Mo2NiB2 (space group Immm) by r2SCAN -> cell volume V (Z = 2) 102.1 Å³
AlLiAs2O7 (space group C2) by PBE -> cell volume V (Z = 2) 247.8 Å³
BeCuP (space group P4/nmm) by PET-OMat-S (machine-learned potential) -> cell volume V 71.84 Å³, number of atoms in the cell 6, volume per atom 11.97 Å³
GaIn3PAs3 (space group Cm) by r2SCAN -> cell volume V 420.8 Å³, number of atoms in the cell 16